{"compound": "monoclinic Ca3AlN3", "space_group": "P2_1/c, no. 14", "method": "r²SCAN with HSE06 band edges", "p-type pinning energy E_pin(p) − E_VBM [eV]": 0.57, "n-type doping limit (E_CBM − EF) [eV]": 0.98}
{"compound": "monoclinic CuBSeS", "space_group": "Cc, no. 9", "method": "r²SCAN with HSE06 band edges", "p-type pinning energy E_pin(p) − E_VBM [eV]": -0.90, "n-type doping limit (E_CBM − EF) [eV]": 1.72}
{"compound": "CaSc2S4", "space_group": "Pnma", "method": "r²SCAN with HSE06 band edges", "p-type pinning energy E_pin(p) − E_VBM [eV]": -0.04, "n-type doping limit (E_CBM − EF) [eV]": -0.09}